Within r2SCAN, monoclinic Sr₆GaRu₂O₁₂ [C2/m] is found to have a states at the Fermi level of 0.25 per eV per atom.